Computed values

Fe3Zn (R-3m, rhombohedral) by DFT-LDA (remark: another spin order may be lower) => magnetic moment 6.88 μB/formula unit
diyttrium carbide electride by r2SCAN meta-GGA => magnetic moment per formula unit 0.28 μB
LiTaWO6 (R3, rhombohedral) by r2SCAN meta-GGA => total spin moment 0.00 μB per formula unit
Mo2V2FeCoGa2 (P-4m2, tetragonal) by r2SCAN meta-GGA (remark: another spin order may be lower) => total spin moment per formula unit 6.54 μB
KTl5S3 (Cm, monoclinic) by r2SCAN+rVV10 => magnetic moment per formula unit 0.00 μB
KAgCoBr5 (C2/c) by r2SCAN+U+rVV10 => total spin moment per formula unit 0.00 μB
In2RuO6 (P-31m) by r2SCAN meta-GGA => total spin moment 2.00 μB/formula unit
cobalt chromite spinel by revPBE+D3 (remark: D3 may have made this false) => M_tot 0.00 μB per formula unit
Ni7Si (P4_332, cubic) by r2SCAN meta-GGA => total spin moment 3.21 μB/formula unit
Mn2Fe3Co2 (Cm, monoclinic) by HSE12 (remark: another spin order may be lower) => net magnetic moment 19.42 μB/formula unit
CdZnGa2 (P42/mnm) by r2SCAN meta-GGA => total magnetic moment 0.00 μB/formula unit
Zn2GeSiP4 (I-4) by r2SCAN meta-GGA => total spin moment per formula unit 0.00 μB
CoAu2Ge2 (P-3m1) by r2SCAN meta-GGA (remark: the magnetic order is undecided) => magnetic moment per formula unit 0.00 μB
Mn2ZrSnO6 (R3, rhombohedral) by DFT (PBEsol) => net moment per formula unit 0.00 μB
K2InGaS4 (C2/c, monoclinic) by r2SCAN meta-GGA => magnetic moment per formula unit 0.00 μB
Zr2Co2In (P4/mbm, tetragonal) by r2SCAN meta-GGA => magnetic moment per formula unit 0.00 μB
LaTeF (Pnma) by r2SCAN meta-GGA => net moment 0.00 μB/formula unit
Hf2ZrIrN (Cmcm, orthorhombic) by r2SCAN meta-GGA => net moment 0.00 μB/formula unit
HgAsO3 (P-31m, trigonal) by HSE06 hybrid DFT => magnetic moment 0.00 μB/formula unit
Rh3CuSn2 (C2/m, monoclinic) by r2SCAN meta-GGA => total spin moment 0.00 μB per formula unit
Ag3Co (Imm2, orthorhombic) by DFT (PBEsol) (remark: another spin order may be lower) => magnetic moment per formula unit 1.59 μB
FeIr3 (R-3m, rhombohedral) by DFT (PBEsol) (remark: doubtful: two programs disagree under PBEsol; another spin order may be lower) => total spin moment 0.91 μB/formula unit
RbSnP (P6_3mc, hexagonal) by r2SCAN+rVV10 => magnetic moment 0.00 μB per formula unit
high-temperature monoclinic bismuth phosphate by DFT (PBE) => total spin moment per formula unit 0.00 μB